At the r2SCAN+rVV10 level, Ra4PtSe3 (P4/mmm) shows a static dielectric constant of 14.
According to r2SCAN+rVV10, PdPS (Pbcn) has a static dielectric constant of 13.
In the lab, Na2O (Fm-3m) shows a static permittivity of 15 (at 450 MHz). At the r2SCAN+rVV10 level, antifluorite Na2O shows a static dielectric constant of 6.
At the r2SCAN meta-GGA level, AsNbO4 (P-1) shows a static dielectric constant of 19.
At the r2SCAN meta-GGA level, LuZnF5 (Cm) shows a static dielectric constant of 10.
According to r2SCAN meta-GGA, KNO (P-1) has a static dielectric constant of 6.
Experiment gives TiO2 (P42/mnm) a static permittivity of 114 (rutile, powder state). According to DFT (PBEsol), rutile TiO2 (P42/mnm) (remark: doubtful) has a static dielectric constant of 447.
Experimentally, KIO3 (P1) has a static permittivity of 16.85 (298 K, at 2 MHz). At the r2SCAN meta-GGA level, KIO3 (Pc) shows a static dielectric constant of 8.